formula	space group	method	remark	result
Co1 Ge2 Mg1 O6	C2/c	PBEsol+DMFT at 600 K, paramagnetic	-	maximum instantaneous local moment along a single axis (DMFT) 2.90 μ_B; largest long-time local moment (z component, paramagnetic DMFT) 2.87 μ_B; DMFT band gap in the paramagnetic phase 2.5 eV
Ca1 Gd2 In1 S1	P4/mmm	DFT-PBEsol	not the ground state	ρ 5.956 g/cm^3; average nearest-neighbor distance ⟨dNN⟩ 2.806 Å; lattice parameter a 5.206 Å; c-axis lattice parameter 5.159 Å; average distance from the Gd site to its 2 nearest neighbors 2.603 Å
Ag1 Bi1 Mg3	P2_1/m	DFT-r2SCAN	-	N(EF) with SOC 0.33 per eV per atom
Zr4GeSi	I422	DFT-PBEsol	-	basal-plane ρλ 25.34 10⁻¹⁶ Ω m²; product of resistivity and electron mean free path along the c direction 12.24 10⁻¹⁶ Ω m²; Poisson's ratio (Voigt–Reuss–Hill average) 0.219; speed of sound (longitudinal, polycrystalline) 6.138 km/s; transverse wave speed cT in a polycrystalline solid 3.682 km/s; Debye temperature ΘD from the average sound velocity 453.3 K